DFT results

chalcopyrite CuGaTe2
functional: r2SCAN+rVV10
mass density: 5.99 g/cm^3
energy above the convex hull of competing phases: -33 meV per atom
energy of cohesion: 3.36 eV atom⁻¹
experiment: density 5.87 g/cm³ (chalcopyrite), cohesive energy 3.239 eV per atom (heat of atomization)

Cs3NiO2 (P42/mnm)
functional: PBE
mass density: 4.69 g/cm^3
energy above the convex hull of competing phases: 22 meV per atom
energy of cohesion: 3.14 eV atom⁻¹
total density of states (TDOS) at E_F: 1.44 per eV per atom

Al3BAs4 (P-43m)
functional: PBEsol
mass density: 3.983 g/cm^3
avg. NN distance r_NN: 2.262 Å
a-axis length: 5.465 Å
average nearest-neighbor distance around Al (CN = 4): 2.447 Å
average nearest-neighbor distance around B (CN = 4): 2.151 Å

hexagonal CoO
functional: r2SCAN+U
mass density: 5.21 g/cm^3
energy above the convex hull of competing phases: -89 meV per atom
experiment: CoO (rock salt, Fm-3m): density 6.438 g/cm³ (299 K, X-ray density)

HfMoI2Br5 (Pc)
functional: r2SCAN+U+rVV10
mass density: 4.69 g/cm^3

HfZrBr4 (Pmn21)
functional: r2SCAN+rVV10
mass density: 6.38 g/cm^3
energy above the convex hull of competing phases: 30 meV per atom
energy of cohesion: 4.51 eV atom⁻¹

PbCl2·2H2O (P1), no spin
functional: r2SCAN+rVV10
mass density: 3.94 g/cm^3
energy of cohesion: 3.50 eV atom⁻¹

ScB3C3 (Pm-3n)
functional: PBE
mass density: 3.57 g/cm^3
energy of cohesion: 6.57 eV atom⁻¹
total density of states (TDOS) at E_F: 0.29 per eV per atom

NdIn4Te5 (R-3m)
functional: r2SCAN+rVV10
mass density: 6.43 g/cm^3
energy above the convex hull of competing phases: 73 meV per atom
total density of states (TDOS) at E_F: 0.45 per eV per atom

Rb2UTiO6 (R3m)
functional: r²SCAN
mass density: 6.58 g/cm^3
energy above the convex hull of competing phases: 78 meV per atom
energy of cohesion: 5.79 eV atom⁻¹

Li5CuFe2O8 (P2)
functional: r2SCAN+U
mass density: 4.11 g/cm^3
energy above the convex hull of competing phases: 35 meV per atom

CsPdMoF6 (Imma)
functional: r2SCAN+U
mass density: 4.61 g/cm^3

Ni2BeSi2 (P3m1)
functional: r²SCAN
mass density: 5.35 g/cm^3
energy above the convex hull of competing phases: 48 meV per atom
energy of cohesion: 4.91 eV atom⁻¹
total density of states (TDOS) at E_F: 0.22 per eV per atom

CaRu2Be2 (I4/mmm)
functional: r²SCAN
mass density: 5.71 g/cm^3
energy of cohesion: 4.42 eV atom⁻¹
total density of states (TDOS) at E_F: 0.74 per eV per atom

K2ScCrO4 (R-3m)
functional: r2SCAN+U
mass density: 3.87 g/cm^3
energy above the convex hull of competing phases: 14 meV per atom

RbPbLu4Te4 (P63/mmc)
functional: r²SCAN
mass density: 7.91 g/cm^3
energy above the convex hull of competing phases: 48 meV per atom
energy of cohesion: 4.25 eV atom⁻¹
total density of states (TDOS) at E_F: 0.31 per eV per atom

NaSnAs (P63mc)
functional: r2SCAN+rVV10
mass density: 4.33 g/cm^3
energy above the convex hull of competing phases: 40 meV per atom
energy of cohesion: 2.93 eV atom⁻¹

BaAg2SnSe4 (I222)
functional: r2SCAN+rVV10
mass density: 5.89 g/cm^3
energy above the convex hull of competing phases: -24 meV per atom
energy of cohesion: 3.72 eV atom⁻¹
experiment: density 5.88 g/cm³ (orthorhombic, X-ray density)

SrGaSiH (P3m1)
functional: r2SCAN+rVV10
mass density: 4.19 g/cm^3
energy above the convex hull of competing phases: -22 meV per atom
energy of cohesion: 3.56 eV atom⁻¹

RbAg3Te2 (C2/m)
functional: r2SCAN+rVV10
mass density: 6.55 g/cm^3
energy above the convex hull of competing phases: -29 meV per atom
energy of cohesion: 3.01 eV atom⁻¹

GdOsH8 (I4mm)
functional: r²SCAN
mass density: 7.11 g/cm^3
energy above the convex hull of competing phases: 103 meV per atom
energy of cohesion: 3.32 eV atom⁻¹
total density of states (TDOS) at E_F: 0.11 per eV per atom

PtP2S6 (C2)
functional: vdW-DF3-opt2
mass density: 4.05 g/cm^3
energy above the convex hull of competing phases: 11 meV per atom

KP7 (P21/m)
functional: r2SCAN+rVV10
mass density: 2.00 g/cm^3
energy above the convex hull of competing phases: 59 meV per atom
energy of cohesion: 3.39 eV atom⁻¹

CoCrO4 (Cmcm)
functional: PBE
mass density: 4.05 g/cm^3
energy above the convex hull of competing phases: 14 meV per atom
energy of cohesion: 5.06 eV atom⁻¹
total density of states (TDOS) at E_F: 0.31 per eV per atom
experiment: CoCrO4 (phase not stated): density 4 g/cm³ (298 K)